Calculated properties

formula; space group; case; functional; remark; result
CuGa5Te8; P-42m; -; r2SCAN+rVV10; -; "nearest neighbours (Cu–Te) 2.56 Å; nearest neighbours (Ga–Te) 2.61 Å"
Ti₆AlGe; No. 187; -; r2SCAN with the coupling to phonons; -; Sommerfeld coefficient γ in r2SCAN, with any correction for spin-orbit coupling 17.80 mJ/(mol K²)
C36H20N10O10Pb2; P-1; -; r2SCAN+rVV10; -; "electrons per atom (filled shells, O 2p) 4.6; band centre from the valence band top (filled shells, O 2p) -3.17 eV; electrons per atom (filled shells, N 2p) 3.2; band centre from the valence band top (filled shells, N 2p) -4.40 eV; electrons per atom (filled shells, H 1s) 0.7; band centre from the valence band top (filled shells, H 1s) -5.82 eV"
Hf₂TaTiCr₈; No. 115; -; MACE-MPA-0 (machine-learned potential); without LO-TO splitting; highest zone-center phonon frequency 317 cm⁻¹
NaTl₃Ce₂Se₆; No. 12; -; r2SCAN+rVV10; -; "nearest neighbours (Ce–Se) 2.84 Å; nearest neighbours (Na–Se) 3.00 Å; nearest neighbours (Tl–Se) 3.21 Å"
K2S2; P-62m; -; r2SCAN+rVV10 and r2SCAN; -; "electron Frohlich coupling 2.69; electron polaron binding 72 meV; electron polaron mass 1.1 m_e; hole Frohlich coupling 4.67; hole polaron binding 128 meV; mean longitudinal polar phonon 25 meV"
NaCoMnCl₆; No. 15; -; r2SCAN+U; -; "energy above hull 12 meV/atom; density 2.78 g/cm³"
ZrTiCu; No. 129; Ag_Ti defect, 1-in-8 replacement; GGA-PBEsol; -; substitution energy 1.16 eV
Sr₂PdIn₂Sn₄; No. 139; -; r²SCAN; -; "mean Bader basin volume (Sr) 20.4 Å³; mean Bader basin volume (Pd) 22.1 Å³; mean Bader basin volume (In) 27.4 Å³; mean Bader basin volume (Sn) 31.9 Å³"
Zn₃BeS₄; No. 160; -; HSE; -; calculated band gap 3.83 eV
RbAuS; No. 63; -; r2SCAN+rVV10 and r2SCAN; -; mean longitudinal polar phonon 14 meV
orthorhombic ZnSiN2; Pna21; carriers: electrons; HSE; -; least vertical distance from the electrons' band to the next, near its edge, in HSE06, up to 5 eV 1.92 eV
Ba₂SrSeO₆; No. 225; hole carriers; HSE06 + SOC; -; "highest power factor over relaxation time (300 K) 34 ×10¹⁰ W/(m K² s); highest power factor over relaxation time (600 K) 51 ×10¹⁰ W/(m K² s); highest power factor over relaxation time (900 K) 57 ×10¹⁰ W/(m K² s)"
Ti₂V₃C₄; No. 12; -; r²SCAN; -; volume 10.3 Å³ per atom
Zr₃Co₂Pd; No. 123; -; r²SCAN; -; "states at the Fermi level per eV per atom of its element (Zr 4d) 0.86; states at the Fermi level per eV per atom of its element (Co 3d) 0.27; states at the Fermi level per eV per atom of its element (Pd 4d) 0.28"
Sr₂PtCu; No. 160; -; r2SCAN+rVV10; -; "mean Bader charge (Sr) 0.98 e; mean Bader charge (Pt) -1.59 e; mean Bader charge (Cu) -0.37 e"
HgGeF₆; No. 148; -; r2SCAN + SOC; -; r2SCAN gap with the coupling 3.35 eV
dilithium peroxide (Li₂O₂); No. 187; -; r²SCAN; -; "rms displacement at 298 K (Li, c) 0.119 Å; rms displacement at 298 K (Li, perpendicular to c) 0.112 Å; rms displacement at 298 K (O, c) 0.096 Å; rms displacement at 298 K (O, perpendicular to c) 0.094 Å"
Cu₇Zn₉; No. 221; (211) surface; LDA; -; surface energy 1.57 J/m²
Zr₂PdZn₂; No. 127; neutral Zr_Zn defect, 30-atom host supercell, chemical potentials taken from the elemental phases; r²SCAN; -; formation energy 1.35 eV
IrTaO₄; No. 109; -; r²SCAN; -; highest polar longitudinal frequency 837 cm-1
diamond cubic Si; Fd-3m; vacancy of Si next to a vacancy of Si; HSE; -; "binding energy (positive if they attract) (v_Si(0) + v_Si(+1) → v_Si–v_Si(+1)) 2.31 eV; binding energy (positive if they attract) (v_Si(0) + v_Si(0) → v_Si–v_Si(0)) 2.32 eV; binding energy (positive if they attract) (v_Si(-1) + v_Si(0) → v_Si–v_Si(-1)) 2.22 eV; binding energy (positive if they attract) (v_Si(-1) + v_Si(-1) → v_Si–v_Si(-2)) 1.99 eV"
MnCr₂Se₆; No. 12; -; r2SCAN+rVV10; -; "elastic constant (C44) 25.2 GPa; elastic constant (C55) 16.9 GPa; elastic constant (C66) 23.5 GPa; elastic constant (C15) 4.5 GPa; elastic constant (C25) 5.6 GPa; elastic constant (C35) 14.9 GPa"
Ba2MgZrS5; Cmc21; -; r2SCAN+rVV10; -; "mean Bader charge (Ba) 1.48 e; mean Bader charge (Mg) 1.67 e; mean Bader charge (Zr) 2.21 e; mean Bader charge (S) -1.37 e"